Simulation summary

Task: estimate the PBEsol result for CaAl<sub>2</sub>ZrO<sub>6</sub> (space group R32).
Answer: cell volume (hexagonal axes) 294.1 Å³ and number of formula units Z 3

Q: What does rev-vdW-DF2 give for lead iodide (PbI<sub>2</sub>) (space group P4/nmm)?
A: The cell volume (Z = 2) is 230.6 Å³.